Computed values

formula, symmetry, case, functional, remark, calculated band gap [eV]
Pb3(XeF2)11(PF6)6, C2/m, -, HSE06, -, 4.41
ordered InSe0.75S0.25, R3m, ε_biax = +2% in the (0001) plane, HSE06+D3(BJ), -, 0.87
Bi6UO12, R-3, -, HSE06, -, 3.31
Na5SbS4Cl2, Amm2, -, HSE06, -, 3.36
Ca2Ga2Se2S3, P-3m1, -, an optimally tuned hybrid with spin-orbit coupling, -, 2.64
Rb2LiMnH6, P-3m1, -, HSE06, -, 2.85
NdTe3, Cmcm, -, HSE06, 4f levels left out, 0.00
LiAg2IrF8, P2/m, -, HSE06, -, 0.63